Simulation summary

Nb3CrAl2Ge2 in P3m1 by r2SCAN (remark: not the ground state; doubtful) -> volume 16.8 Å³/atom
SrPt6B4 in P-3m1, (20-21) surface by r2SCAN -> surface energy 1.34 J/m2
Cu2NiAl in P4/mmm by r2SCAN -> plasma frequency 6.51 eV, rms Fermi velocity 6.13 ×10⁵ m/s, resistivity times mean free path 7.88 ×10⁻¹⁶ Ω m², lowest plasma frequency 5.44 eV, highest plasma frequency 6.98 eV, resistivity times mean free path along best axis 7.52 ×10⁻¹⁶ Ω m²
YNi6Si6 (101) in P-4b2, outermost layer 2 Y, subsurface Ni3Si3 and, on the other side, outermost layer NiSi2, subsurface Ni2Si by r2SCAN -> mean surface energy 1.92 J/m², mean tensile surface stress averaged over directions 0.9 N/m
Mg1.25Ni0.75GeO4 in Fd-3m, random-alloy phase by r2SCAN+U -> mixing energy -6.0 meV/atom, interaction parameter -0.090 eV per shared site, net spin moment 0.00 μB/atom, density 5.01 g/cm³, volume above Vegard's law -0.1 %
Y5ScIn4 in P4/mmm by r2SCAN -> magnetic moment 0.00 μB/atom
NpCoPt in Imma by r2SCAN -> volume 17.4 Å³/atom
FeSi-type ruthenium monosilicide by r2SCAN -> elastic constant (C11) 325 GPa, elastic constant (C12) 172 GPa, elastic constant (C44) 149 GPa
C24H16Cl2Cu2N2O2 in P-1 by r2SCAN+rVV10 -> gap slope with pressure 29.4 meV/GPa, calculated gap slope with log volume -0.53 eV, calculated least direct gap slope with log volume -0.23 eV, hydrostatic bulk modulus 18.0 GPa
YScS in Pmmn by r2SCAN -> reflectance (450 nm) 42 %, reflectance (550 nm) 48 %, reflectance (633 nm) 53 %, reflectance (650 nm) 54 %
cadmium gallate spinel by r2SCAN -> field gradient's asymmetry (O) 0.00, quadrupole coupling size (O) 0.591 MHz, highest NQR line (O) 0.177 MHz
V6PtSn in Pm-3 by r2SCAN -> states at Fermi level with spin-orbit coupling 1.01 per eV per atom
LaY2NC2 in P-3m1, +2% biaxial strain in the (0001) plane by HSE06 -> lowest optical phonon at the zone centre (negative if imaginary) 97.23 cm⁻¹
W12SiB6 in Im-3 by r2SCAN -> field gradient Vzz (W) 9.79 ×10²¹ V/m², field gradient's asymmetry (W) 0.64, field gradient Vzz (Si) 0.00 ×10²¹ V/m², field gradient Vzz (B) 0.66 ×10²¹ V/m², field gradient's asymmetry (B) 0.10, quadrupole coupling size (B) 0.648 MHz
Ba2Bi2O2S3 (010) in C2/m, outermost layer S (out of Ba2Bi2O2S3), subsurface Ba2Bi2O2S2 (out of Ba2Bi2O2S3) and Ba2Bi2O2S3, from the bulk band edges by HSE06 -> surface electron affinity 2.91 eV
LiSrBi in Pnma, at 300 K by r2SCAN+rVV10 -> lattice thermal conductivity 2.6 W/(m K), isotopically pure lattice thermal conductivity 2.7 W/(m K), lattice thermal conductivity in 100 nm grains 1.9 W/(m K), lattice thermal diffusivity 1.9 mm²/s, isochoric heat capacity 1.37 MJ/(m³ K), heat capacity weighted anharmonic linewidth percent of frequency 2.1